Calculated properties

Within PET-OMat-S (machine-learned potential), AlGaSe₃ [#9] is found to have a conventional cell volume (20 atoms) of 524.4 Å³.

VTiC₂ [#166] was studied in r2SCAN+rVV10, where its conventional cell volume (hexagonal axes) equals 113.0 Å³, its number of formula units Z equals 3 and its volume per atom equals 9.420 Å³.

Ru₂WNbTa₂ [#65] was studied in DFT-PBEsol, where its conventional cell volume equals 189.6 Å³ and its number of atoms in the cell equals 12.

Ni₅Pd₂Co₂ [#12] was studied in DFT-HSE06 (remark: doubtful: it relaxed to a cell whose proportions differ from the given one's by over 8%), where its conventional cell volume (18 atoms) equals 228.3 Å³.

zinc-blende MnN [F-43m] was studied in SevenNet-0 (machine-learned potential), where its conventional cell volume equals 78.62 Å³ and its number of formula units Z equals 4.

Within DFT-PBEsol, beta-HgCu₂I₄ [#121] is found to have a conventional cell volume (14 atoms) of 442.4 Å³.

Within PBE+U, CrRbCs₂F₆ [#225] is found to have a conventional cell volume (Z = 4) of 818.8 Å³.

Within DFT-PBEsol, AgYNa₂I₆ [#146] is found to have a conventional cell volume (hexagonal axes) of 1131 Å³ and a number of atoms in the cell of 30.

Within r2SCAN+rVV10, 1H-AlCaSi is found to have a conventional cell volume of 66.33 Å³, a number of formula units Z of 1 and a volume per atom of 22.11 Å³.

Within r2SCAN+rVV10, GeSe [#166] is found to have a conventional cell volume (hexagonal axes) of 284.2 Å³ and a number of formula units Z of 6.

Within DFT-PBEsol, MoWTaN₃ [#187] is found to have a conventional cell volume of 122.5 Å³ and a number of atoms in the cell of 12.

Within r2SCAN+rVV10, CdCl₂·H₂O [#62] is found to have a conventional cell volume of 384.0 Å³ and a number of atoms in the cell of 24.

RhIrTi₄ [#123] was studied in DFT-PBEsol, where its conventional cell volume (Z = 1) equals 89.24 Å³.

Within optPBE-vdW, MoTi₂Mg [#123] is found to have a conventional cell volume of 71.22 Å³ and a number of atoms in the cell of 4.

PdPtRhY [#47] was studied in DFT-HSE06, where its conventional cell volume equals 66.97 Å³ and its number of atoms in the cell equals 4.

Within DFT-PBE, Cs4TiTe4 [P-421c] is found to have a conventional cell volume (Z = 2) of 939.8 Å³.